When iron monosulfide [P6_3/mmc] is calculated with MACE-MPA-0 (machine-learned potential), the unit-cell volume is 49.69 Å³, the number of formula units Z is 2 and the volume per atom is 12.42 Å³.